Simulation summary

crystal  symmetry  theory  unit cell volume (hexagonal axes) [Å³]  number of atoms in the cell  volume per atom [Å³]
Dy2SiTe  R-3m  DFT-PBEsol  312.5  12  26.04